Calculated properties

Q: What does HSE06 with r²SCAN's spin-orbit shift give for ZrSSe on WSeTe (remark: unreliable, as it has next to no gap)?
A: The calculated lower sheet's gap is 1.49 eV and the calculated upper sheet's gap is 1.38 eV.